DFT results

Cu5Ag2 (C2/m) was studied in r2SCAN, where its energy of formation equals 0.1 eV/atom.
Within r2SCAN+SOC, Ga₄PN₃ (Pm-3m) is found to have an energy of formation of 0.3 eV/atom.
Within HSE06, Hf₄Mn₂Ir₄NiPtAl₄ (I-42m) (remark: doubtful: it includes the strain energy of another functional's geometry) is found to have an energy of formation of -0.8 eV/atom.
BaSrGaGeN (P21/m) was studied in r2SCAN+rVV10, where its energy of formation equals -0.8 eV/atom.
Within r2SCAN, Y₂RuGeSi (C2/m) is found to have an energy of formation of -0.9 eV/atom.
Within r2SCAN+rVV10, C₇H₅BrO₃ (P-1) is found to have an energy of formation of -0.4 eV/atom.
RbKS (Pnma) was studied in HSE06, where its energy of formation equals -1.1 eV/atom.
Within r2SCAN, Pd₂AuBi₂ (C2/m) is found to have an energy of formation of -0.1 eV/atom.